With PET-OMAD-S (machine-learned potential), we obtain for hexagonal RbAlSi (P-6m2, no. 187) a unit cell volume of 89.01 Å³ and a number of atoms in the cell of 3.
Calculations on monoclinic SrPtP2 (P2/m, no. 10) with r2SCAN yield a unit cell volume of 86.92 Å³ and a number of atoms in the cell of 4.